Calculated properties

Ni2Ir (Immm) / DFT (r2SCAN) / unit cell volume (Z = 2) 72.00 Å³
hexagonal close-packed Nb / DFT (r2SCAN) / unit cell volume 37.13 Å³ / number of atoms in the cell 2
BiInCs2I6 (Fm-3m) / MACE-MPA-0 (machine-learned potential) / cell volume (40 atoms) 2092 Å³
LiHF2 (I4/mcm) / DFT (PBEsol) / cell volume (Z = 4) 123.2 Å³ / volume per atom 7.700 Å³
TiSi2O6 (C2) / MACE-MPA-0 (machine-learned potential) / unit cell volume (Z = 2) 274.0 Å³
GaCoBrCl4 (P-1) / r²SCAN+U+rVV10 / unit-cell volume (Z = 2) 369.5 Å³ / volume per atom 26.39 Å³
PF5 (P63/mmc) / r²SCAN+D3(BJ) (remark: doubtful) / unit cell volume 148.8 Å³ / number of atoms in the cell 12
V3Ti2 (Fmmm) / DFT (PBEsol) / unit cell volume (Z = 4) 286.9 Å³
TiZr2N3 (Immm) / SOGGA / volume of the conventional unit cell 131.7 Å³ / number of formula units Z 2
HgAg2GeS2Te2 (Ama2) / PET-OMat-S (machine-learned potential) / unit-cell volume (Z = 4) 909.5 Å³
ScAgTe2 (P-421m) / r²SCAN+rVV10 / unit cell volume (8 atoms) 211.1 Å³
CaGa2Al2 (P4/nmm) / PET-OMat-S (machine-learned potential) / cell volume 206.1 Å³ / number of formula units Z 2
Ga5Ni3Zr2 (Cmc21) / DFT (r2SCAN) / cell volume V (Z = 4) 598.0 Å³
Zn3MgSe4 (P-43m) / r²SCAN+rVV10 / unit cell volume 186.5 Å³ / number of formula units Z 1
PbSnAcKSe4 (I-4m2) / DFT (PBEsol) / unit-cell volume 473.8 Å³ / number of formula units Z 2
GeSi2 (P-3m1) / SevenNet-0 (machine-learned potential) / unit cell volume 128.1 Å³ / number of atoms in the cell 6 / volume per atom 21.34 Å³
HfAg2Rb2S4 (C222) / DFT (PBEsol) / cell volume 474.6 Å³ / number of formula units Z 2
Zn2Ru2CaB (P4/mmm) / HISS / conventional cell volume (Z = 1) 94.54 Å³
PbSiGe2 (P-4m2) / DFT (PBEsol) / volume of the conventional unit cell 103.3 Å³ / number of atoms in the cell 4
Co3Au5 (P4mm) / DFT (PBE) / unit-cell volume 123.6 Å³ / number of formula units Z 1
InAl3SbAs3 (P3m1) / optB88-vdW / volume of the conventional unit cell 213.5 Å³ / number of formula units Z 1
gamma-In4Au9 / DFT (r2SCAN) / unit cell volume 983.8 Å³ / number of formula units Z 4
fcc Cu / DFT (PBEsol) / volume of the conventional unit cell 45.22 Å³ / number of atoms in the cell 4
WNiP2 (P63/mmc) / DFT (PBEsol) / conventional cell volume 105.6 Å³ / number of formula units Z 2